{"formula": "orthorhombic AgHfS₄Sc", "sg": "Imma, No. 74", "case": "on the lattice of ScAgTiS4", "xc": "HSEsol", "calculated lowest direct bandgap [eV]": 1.109}
{"formula": "orthorhombic BaNb₂O₄", "sg": "Pbcm, No. 57", "case": "holes", "xc": "r2SCAN+SOC", "remark": "The undoped crystal's own electrons and holes change the coefficient by 10 μV/K or more up to 10¹⁸ per cm³ at 900 K, and the second set's often at heavier doping and lower temperature too. Those values hang on the gap, and on giving electrons and holes the same relaxation time. r2SCAN usually makes a gap too narrow", "S at carrier concentration 1e+18 cm⁻³ and T = 600 K [uV/K]": 517, "S at carrier concentration 1e+19 cm⁻³ and T = 600 K [uV/K]": 322, "S at carrier concentration 1e+20 cm⁻³ and T = 600 K [uV/K]": 145, "S at carrier concentration 1e+21 cm⁻³ and T = 600 K [uV/K]": 52}